Computed values

Calculations on GaRhTi (P-62m) with r2SCAN meta-GGA yield an abs. cross section per particle volume (small sphere in water, 400–700 nm) of 11 μm²/μm³ and an abs. cross section per particle volume (small sphere in water, 700–1350 nm) of 3.1 μm²/μm³.

Calculations on Rh3NiSc4 (P4/mmm) with r2SCAN meta-GGA yield an abs. cross section per particle volume (small sphere in water, 400–700 nm) of 22 μm²/μm³ and an abs. cross section per particle volume (small sphere in water, 700–1350 nm) of 6.2 μm²/μm³.

Calculations on CuAu2 (I4/mmm) with r2SCAN meta-GGA yield an abs. cross section per particle volume (small sphere in water, 400–700 nm) of 30 μm²/μm³ and an abs. cross section per particle volume (small sphere in water, 700–1350 nm) of 1.4 μm²/μm³.

With r2SCAN meta-GGA, we obtain for Zn3Rh2Ba2 (C2/m) an abs. cross section per particle volume (small sphere in water, 400–700 nm) of 21 μm²/μm³ and an abs. cross section per particle volume (small sphere in water, 700–1350 nm) of 6.0 μm²/μm³.

Calculations on Pd4SrBaSi2 (P-6m2) with r2SCAN meta-GGA yield an abs. cross section per particle volume (small sphere in water, 400–700 nm) of 34 μm²/μm³ and an abs. cross section per particle volume (small sphere in water, 700–1350 nm) of 2.9 μm²/μm³.

Calculations on TaIrGa (P-6m2) with r2SCAN meta-GGA yield an abs. cross section per particle volume (small sphere in water, 400–700 nm) of 8.2 μm²/μm³ and an abs. cross section per particle volume (small sphere in water, 700–1350 nm) of 7.2 μm²/μm³.

With r2SCAN meta-GGA, we obtain for B2 ZnAu (Pm-3m) an abs. cross section per particle volume (small sphere in water, 400–700 nm) of 15 μm²/μm³ and an abs. cross section per particle volume (small sphere in water, 700–1350 nm) of 1.3 μm²/μm³.

With r2SCAN meta-GGA, we obtain for ZnPt6Mo (P4/mmm) an abs. cross section per particle volume (small sphere in water, 400–700 nm) of 7.5 μm²/μm³ and an abs. cross section per particle volume (small sphere in water, 700–1350 nm) of 2.6 μm²/μm³.

With r2SCAN meta-GGA, we obtain for aluminium (P-62m) an abs. cross section per particle volume (small sphere in water, 400–700 nm) of 1.8 μm²/μm³ and an abs. cross section per particle volume (small sphere in water, 700–1350 nm) of 0.45 μm²/μm³.

Calculations on Ga6ZnRh5 (Immm) with r2SCAN meta-GGA yield an abs. cross section per particle volume (small sphere in water, 400–700 nm) of 15 μm²/μm³ and an abs. cross section per particle volume (small sphere in water, 700–1350 nm) of 6.4 μm²/μm³.

With r2SCAN meta-GGA, we obtain for Sr2Au2Ge3 (Cmcm) an abs. cross section per particle volume (small sphere in water, 400–700 nm) of 13 μm²/μm³ and an abs. cross section per particle volume (small sphere in water, 700–1350 nm) of 7.9 μm²/μm³.

With r2SCAN meta-GGA, we obtain for Pd2IrY3 (Cmmm) an abs. cross section per particle volume (small sphere in water, 400–700 nm) of 27 μm²/μm³ and an abs. cross section per particle volume (small sphere in water, 700–1350 nm) of 6.7 μm²/μm³.

Calculations on InCu6Sc12 (Im-3) with r2SCAN meta-GGA yield an abs. cross section per particle volume (small sphere in water, 400–700 nm) of 25 μm²/μm³ and an abs. cross section per particle volume (small sphere in water, 700–1350 nm) of 4.8 μm²/μm³.

With r2SCAN meta-GGA, we obtain for PtRhNiSc (Pmmm) an abs. cross section per particle volume (small sphere in water, 400–700 nm) of 11 μm²/μm³ and an abs. cross section per particle volume (small sphere in water, 700–1350 nm) of 4.6 μm²/μm³.

Calculations on Au3Ag2Pd4 (C2/m) with r2SCAN meta-GGA yield an abs. cross section per particle volume (small sphere in water, 400–700 nm) of 20 μm²/μm³ and an abs. cross section per particle volume (small sphere in water, 700–1350 nm) of 5.3 μm²/μm³.

Calculations on NiSrBa3 (Pm-3m) with r2SCAN meta-GGA yield an abs. cross section per particle volume (small sphere in water, 400–700 nm) of 39 μm²/μm³ and an abs. cross section per particle volume (small sphere in water, 700–1350 nm) of 8.0 μm²/μm³.